{"formula": "GeSe", "sg": "Cmcm", "case": "orbitals: Ge Se", "xc": "r2SCAN+D4", "monolayer ionization potential [eV]": 4.78, "vacuum-level shift from one side of a freestanding layer to the other [eV]": 0.00, "computed bandgap difference ΔEg (isolated layer minus bulk crystal) [eV]": 0.00, "net sheet magnetisation of a free-standing layer [μB per nm²]": 0, "exfoliation energy normalised by in-plane area [meV/Å²]": 15.3}
{"formula": "Nb3S2", "sg": "I4/mmm, #139", "xc": "rev-vdW-DF2", "monolayer ionization potential [eV]": 4.31, "vacuum-level shift from one side of a freestanding layer to the other [eV]": 0.00, "computed bandgap difference ΔEg (isolated layer minus bulk crystal) [eV]": 0.00, "net sheet magnetisation of a free-standing layer [μB per nm²]": 0, "exfoliation energy normalised by in-plane area [meV/Å²]": 33.1}